DFT results

We ran phonons alone in PBEsol, at 300 K on ordered NbAs0.5P0.5 (P-6m2) and found that its electronic mean free path ℓ at room temperature is 20.8 nm.
When Cs2Pt3Se4 (Fmmm) is calculated with r²SCAN+rVV10, the density is 7.55 g/cm³, the energy above the convex hull of competing phases is -9 meV atom⁻¹ and the cohesive energy (E_coh) is 4.23 eV atom⁻¹.
We ran r²SCAN, of the electrons alone, at long wavelengths on RbBiO2 (R-3m) and found that its refraction index is 2.241 and its birefringence magnitude is 0.458.
We ran PBEsol on zinc oxide (F-43m) and found that its νH is 0.377, its isotropic aggregate VP is 5.874 km/s, its polycrystalline transverse sound velocity is 2.610 km/s and its elastic-constant Debye temperature TD is 384.7 K. In experiments on ZnO (P63mc), the longitudinal speed of sound is 6.35 km/s and the transverse speed of sound is 2.84 km/s (293 K). In experiments on ZnO (hexagonal, P63mc), the Poisson's ratio is 0.358 (polycrystal, 293 K). In experiments on ZnO (wurtzite, P63mc), the Debye temperature is 416 K (calorimetric, low-temperature limit).
When In5Cr3O12 (I2_13) is calculated with r²SCAN+U, the net magnetic moment μ is 0.5 μB per atom.
We ran r²SCAN+U on cobalt niobate (C2/c) and found that its density is 5.33 g/cm³ and its energy above the convex hull of competing phases is -42 meV atom⁻¹. In the lab, CoNb2O6 (Pbcn) shows a density of 5.56 g/cm³.
We ran r²SCAN+rVV10 on RbCd4Bi2As (R-3m) and found that its width of the energy window where the principal components of Re ε differ in sign is 0.00 eV, its chroma in the L*a*b* color space is 6, its lightness L* is 70, its a* value is 0.00, its b* component in CIE L*a*b* color space is -6 and its lowest principal plasma energy is 0.70 eV.
When BiGeSBr3 (P3m1) is calculated with r²SCAN+D4, the effective mass of electrons is 0.48 m_e.
When UNi4Si (Cmmm) (without spin polarization) is calculated with r2SCAN, the ΔEf is -0.4 eV atom⁻¹.
We ran PBEsol on Nb2HfCN2 (I4/mmm) and found that its density of electronic states g(E) within roughly 0.2 eV on either side of the Fermi level is 0.398 states/eV per atom, its ħω_p (directional average) is 8.305 eV, its ωp (basal plane) is 8.468 eV, its bare c-axis plasma frequency ωp,c is 7.969 eV, its directionally averaged resistivity–mean free path product is 6.169 10⁻¹⁶ Ω m² and its basal-plane ρλ is 6.011 10⁻¹⁶ Ω m².
When Mg3SSe2 (I-4m2) is calculated with PBEsol (remark: doubtful), the reciprocal of the direction-averaged inverse hole effective mass is 0.589 m_e.
When Pt3Si7 (Im-3m) is calculated with PBE, the computed E_gap is 0.0 eV.